r²SCAN run on Mg2Rh5CuSi2 [P4/mbm, #127] finished: absolute value of the nuclear quadrupole coupling constant of copper = 2.04 MHz, highest NQR transition frequency for Cu = 1.02 MHz, electric field gradient (EFG) Vzz at silicon nuclei = 1.63 ×10²¹ V/m², ηQ(Si) = 0.55
r2SCAN+D3(BJ)-ATM run on BaIrIn2 [Cmcm] finished: N(E) within ~0.2 eV of EF = 0.462 states/eV per atom
r²SCAN run on Hf3TaC2As2 [P3m1, #156] (remark: metallic, and in good metals electrons carry most of the heat) finished: bulk-to-shear modulus ratio = 1.58, compressional wave velocity = 5.44 km s⁻¹, vt = 3.19 km s⁻¹, average sound velocity = 3.54 km s⁻¹, Debye temperature TD = 424 K, κph,min = 1.1 W/mK
r2SCAN+rVV10 run on tetragonal Sr4P2O(101) on top of tetragonal CdZnTe2(001) [zincblende (100)], fit 2 finished: interface separation energy = 1.05 J/m2, shortest distance across the interface = 2.27 Å, dipole-induced potential shift at the interface = -2.08 eV
r²SCAN run on BaNi2Al5 [Immm, #71] (remark: metallic, and in good metals electrons carry most of the heat) finished: bulk-to-shear modulus ratio = 1.29, compressional wave velocity = 5.82 km s⁻¹, vt = 3.59 km s⁻¹, average sound velocity = 3.96 km s⁻¹, Debye temperature TD = 447 K, κph,min = 1.0 W/mK
r²SCAN run on Y2MnSi [Amm2, #38] finished: intensity reflection coefficient at 450 nm = 46 %, intensity reflection coefficient at 550 nm = 50 %, intensity reflection coefficient at 633 nm = 49 %, intensity reflection coefficient at 650 nm = 49 %
WC run on Ti3Pd5 [P4/mmm, #123], -1.2% [100] uniaxial strain finished: theoretical energy gap = 0.0 eV
r²SCAN run on SrNiGa3 [I4mm, #107] finished: single-crystal elastic constant C11 = 126 GPa, single-crystal elastic constant C12 = 23.1 GPa, single-crystal elastic constant C13 = 59.1 GPa, single-crystal elastic constant C33 = 119 GPa, single-crystal elastic constant C44 = 42.5 GPa, single-crystal elastic constant C66 = 30.7 GPa